Calculated properties

- orthorhombic C2H7NaO4S2 in Pna2_1: r2SCAN+rVV10 unit-cell volume (Z = 4) 690.6 Å³
- cubic AuIn2 in Fm-3m: B3LYP unit-cell volume (12 atoms) 314.5 Å³, volume per atom 26.21 Å³
- CsHf2Zr4As3Te6 in C2/m: GGA-PBEsol unit-cell volume 989.4 Å³, number of formula units Z 2
- orthorhombic Sn2SiGeO8 in Imm2: r²SCAN unit-cell volume 248.6 Å³, number of formula units Z 2, volume per atom 10.36 Å³
- tetragonal HfZrGe2O8 in P-42m: WC unit-cell volume (12 atoms) 125.6 Å³
- monoclinic CaN6 in P2_1/m: vdW-DF3-opt2 unit-cell volume 177.8 Å³, number of atoms in the cell 14, volume per atom 12.70 Å³
- Sr6AlInO2 in Fm-3m: r²SCAN unit-cell volume (40 atoms) 1118 Å³
- monoclinic GeSiO4 in Cc: SevenNet-l3i5 (machine-learned potential) unit-cell volume 461.4 Å³, number of formula units Z 4
- Ag6Cd3Sb4Se9S3 in R3: r²SCAN unit-cell volume (hexagonal axes) 1857 Å³, number of formula units Z 3
- hexagonal GeC in P-6m2: GFN1-xTB (tight binding) unit-cell volume (8 atoms) 101.3 Å³
- BaMgAuGa2 in Imm2: PET-OMAD-S (machine-learned potential) unit-cell volume (10 atoms) 230.2 Å³
- monoclinic Sc2InAl2N5 in C2/m: r²SCAN unit-cell volume (20 atoms) 209.0 Å³